Computed values

TPSS run on K₂NaIrH₆ (No. 225), -1.6% biaxial strain in the (110) plane finished: computed band gap = 2.8 eV
r²SCAN+U run on Sr4NiO6 (R-3c), at 300 K finished: wavenumber below which vibrational modes carry 50% of the heat current = 60 cm^-1, wavenumber below which vibrational modes carry 90% of the heat current = 191 cm^-1
r²SCAN+rVV10 run on RbLaCdS3 (Cmcm) finished: occupied Cd 4d band centre relative to the VBM = -7.59 eV, 3p orbital population per S atom (occupied states) = 5.0, occupied S 3p band centre relative to the VBM = -1.25 eV
PET-OMat-S (machine-learned potential) run on Be₃Hg₂Se₃Te₂ (No. 8) finished: B0 = 49 GPa
r²SCAN+U+rVV10 run on Ga₂TiF₆ (No. 164) finished: cell volume per atom = 17 Å^3/atom
r²SCAN+rVV10 run on W(S₁₋ₓSeₓ)₂ (x = 0.25) (No. 194), random substitutional alloy finished: average W–S nearest-neighbor distance = 2.41 Å, average W–Se nearest-neighbor distance = 2.53 Å
r²SCAN+D3(BJ)-ATM run on Ba₂LaTaO₆ (No. 148), -1% biaxial strain in the (0001) plane finished: lowest q = 0 optical phonon frequency ν_opt (minus sign if imaginary) = -36.24 cm^-1, average ε∞ = 4.320, orientationally averaged refractive index in the long-wavelength limit = 2.078, ne − no = -0.024
r²SCAN run on HfZrTiPd₄As₄ (No. 6) finished: density of states at the Fermi level = 0.13 per eV per atom
r²SCAN run on LaHfFe₁₀ (No. 47) finished: net spin moment = 2.0 μB/atom
HSE run on Dy3Ga5O12 (Ia-3d) (remark: 4f levels left out) finished: computed band gap = 5.3 eV
HSE run on NiPdCu₄Si₂ (No. 65) (remark: doubtful: it includes the strain energy of another functional's geometry) finished: mixing energy relative to NiCu₂Si and PdCu₂Si in the I4/mmm structure = 14.48 meV per atom
AM05 run on ZrGa₂ (0 1 0) surface (No. 65), 6.4 Å film (remark: doubtful: it includes the strain energy of another functional's geometry) finished: surface energy σ = 1.4 J m⁻²
r²SCAN+rVV10 run on Ba₆Bi₂PN (No. 14) finished: 3p orbital population per P atom (occupied states) = 4.9, occupied P 3p band centre relative to the VBM = -0.92 eV, 2p orbital population per N atom (occupied states) = 4.8, occupied N 2p band centre relative to the VBM = -0.94 eV
GW (G0W0 from r²SCAN) run on InScO3 (Imma), on the lattice of YScO3 finished: computed band gap = 2.4 eV
r²SCAN run on Ca₂MgWO₆ (No. 87) finished: energy separation between the two highest valence bands = 0.00 eV
MACE-MPA-0 (machine-learned potential) run on ZrSnO₄ (No. 113), 2 + 2 superlattice finished: cell volume per atom = 13 Å^3/atom
r²SCAN run on PdGeRuO₆ (No. 102) finished: cell volume per atom = 10 Å^3/atom
r²SCAN+U+rVV10 run on Co2InBr8 (C2/m) finished: net spin moment = 0.0 μB/atom
r²SCAN run on KBiP₂S₆ (No. 4) finished: highest phonon frequency ω_max = 678 cm^-1, highest LO phonon frequency at Γ = 678 cm^-1, ⟨ωph⟩ = 236 cm^-1, θD (from mean phonon frequency) = 453 K, largest gap in the phonon spectrum = 76 cm^-1, ZPE = 43.9 meV per atom
r²SCAN run on Y₂TiNbSi₂ (No. 115) finished: G-modulus = 56.5 GPa, elastic modulus (E) = 143 GPa, negative ratio of transverse to axial strain = 0.26, mass per unit volume = 5.02 g/cm³, modulus of hydrostatic compression = 99.3 GPa, universal elastic anisotropy index = 0.87
r²SCAN run on CaZnUO₅ (No. 14) finished: net spin moment = 0.0 μB/atom
HSE run on Cu3Ta7O19 (P63/m), Cu 2p3/2 core level finished: binding energy EB (E_VBM = 0) = 929.25 eV
r²SCAN run on Pb2ScPaO6 (C2/m) finished: conduction-band density-of-states effective mass = 0.41 m₀, conduction band effective density of states Nc at 300 K = 6.5e+18 cm^-3, energy separation between the two lowest conduction bands = 0.66 eV, hole mass = 0.82 m₀, density-of-states mass md* for holes = 1.5 m₀, effective density of states at the valence band edge at 300 K = 4.7e+19 cm^-3
r²SCAN+rVV10 run on Na₃CuSe₂ (No. 167) finished: avg. Bader charge (Na) = 0.84 e, avg. Bader charge (Cu) = 0.06 e, avg. Bader charge (Se) = -1.29 e
r²SCAN run on CsLiSeO₄ (No. 159) finished: highest phonon frequency ω_max = 924 cm^-1, ⟨ωph⟩ = 353 cm^-1, θD (from mean phonon frequency) = 677 K, largest gap in the phonon spectrum = 368 cm^-1, ZPE = 65.6 meV per atom, mass-specific isochoric heat capacity at 298 K = 0.469 J g⁻¹ K⁻¹
r²SCAN+rVV10 run on Cs₂RuCl₅F (No. 107) finished: conduction-band density-of-states effective mass = 24 m₀, conduction band effective density of states Nc at 300 K = 2.9e+21 cm^-3, ΔE to next CB (same spin) = 0.00 eV, hole mass = 3.8 m₀, density-of-states mass md* for holes = 4.5 m₀, effective density of states at the valence band edge at 300 K = 2.4e+20 cm^-3
r²SCAN+U run on LiFeSi₄O₁₀ (No. 13) finished: B0 = 46 GPa
r²SCAN+rVV10 run on PuOCl₂ (No. 71) finished: net spin moment = 1.0 μB/atom
r²SCAN run on beta-La2WO6 (P212121) finished: band-gap shift per unit pressure = 2.7 meV/GPa, computed change in band gap per unit volumetric strain = -0.34 eV, computed V(∂Eg^dir/∂V) = -0.55 eV, modulus of hydrostatic compression = 128 GPa
r²SCAN run on Co₂NiZnN (No. 123) finished: Co 3d contribution to N(EF) in states per eV per Co atom = 0.72, Ni 3d contribution to N(EF) in states per eV per Ni atom = 0.34, Zn 3d contribution to N(EF) in states per eV per Zn atom = 0.002, N 2p contribution to N(EF) in states per eV per N atom = 0.085
r²SCAN+U run on KCuVCl₅ (No. 15) finished: net spin moment = 0.2 μB/atom
HSE run on Sc2SbS (R-3m) finished: elastic constant C13 = 63.13 GPa, elastic constant C33 = 149.1 GPa, elastic constant C44 = 71.39 GPa, ν_VRH = 0.237, longitudinal acoustic velocity (polycrystalline average) = 5.744 km s⁻¹, transverse wave speed cT in a polycrystalline solid = 3.373 km s⁻¹